Simulation summary

With DFT-r2SCAN, we obtain for xenotime-type LuPO4 a frequency of the strongest IR mode of 993 1/cm, an IR intensity of the most intense mode of 2150 km/mol, a sum of infrared (IR) band intensities of 4679 km/mol and an ωLO,max of 1192 1/cm.
With DFT-r2SCAN, we obtain for Ti(PO4)F in C2/c a frequency of the strongest IR mode of 995 1/cm, an IR intensity of the most intense mode of 2560 km/mol, a sum of infrared (IR) band intensities of 11110 km/mol and an ωLO,max of 1214 1/cm.
With DFT-r2SCAN, we obtain for Y2Ti2O5Se2 in I4/mmm a frequency of the strongest IR mode of 858 1/cm, an IR intensity of the most intense mode of 6178 km/mol, a sum of infrared (IR) band intensities of 22154 km/mol and an ωLO,max of 1015 1/cm.
With r2SCAN and PBEsol, we obtain for RbGd2CuS4 in Cmcm, orthorhombic a frequency of the strongest IR mode of 178 1/cm, an IR intensity of the most intense mode of 920 km/mol, a sum of infrared (IR) band intensities of 3003 km/mol and an ωLO,max of 325 1/cm.
Calculations on Ca2MnCrO6 in P-1, triclinic with r2SCAN+U and HSE06 yield a frequency of the strongest IR mode of 272 1/cm, an IR intensity of the most intense mode of 2613 km/mol, a sum of infrared (IR) band intensities of 18930 km/mol and an ωLO,max of 804 1/cm.
Calculations on YBiO4 in C2/c with DFT-r2SCAN yield a frequency of the strongest IR mode of 369 1/cm, an IR intensity of the most intense mode of 791 km/mol, a sum of infrared (IR) band intensities of 4634 km/mol and an ωLO,max of 651 1/cm.
With DFT-r2SCAN, we obtain for Ca4TbO(BO3)3 in Cm, monoclinic a frequency of the strongest IR mode of 1257 1/cm, an IR intensity of the most intense mode of 3163 km/mol, a sum of infrared (IR) band intensities of 13321 km/mol and an ωLO,max of 1363 1/cm.
Calculations on 2H-SiC with DFT-r2SCAN yield a frequency of the strongest IR mode of 802 1/cm, an IR intensity of the most intense mode of 1667 km/mol, a sum of infrared (IR) band intensities of 2625 km/mol and an ωLO,max of 979 1/cm. As measured, it has a zone-centre LO phonon of 968 cm⁻¹ (2H, 298 K, A1, Raman scattering).
With r2SCAN+U and HSE06, we obtain for NiAlCrO4 in P4122, tetragonal a frequency of the strongest IR mode of 666 1/cm, an IR intensity of the most intense mode of 1291 km/mol, a sum of infrared (IR) band intensities of 4853 km/mol and an ωLO,max of 825 1/cm.
Calculations on Sr2RhF7 in P21/c, monoclinic with DFT-r2SCAN yield a frequency of the strongest IR mode of 496 1/cm, an IR intensity of the most intense mode of 371 km/mol, a sum of infrared (IR) band intensities of 2182 km/mol and an ωLO,max of 574 1/cm.
With r2SCAN+U and HSE06, we obtain for SrMn4O8 in C2/m, monoclinic a frequency of the strongest IR mode of 415 1/cm, an IR intensity of the most intense mode of 3190 km/mol, a sum of infrared (IR) band intensities of 10477 km/mol and an ωLO,max of 717 1/cm.
Calculations on brannerite-type ZnV2O6 in C2/m, monoclinic with DFT-r2SCAN yield a frequency of the strongest IR mode of 523 1/cm, an IR intensity of the most intense mode of 4563 km/mol, a sum of infrared (IR) band intensities of 11130 km/mol and an ωLO,max of 987 1/cm.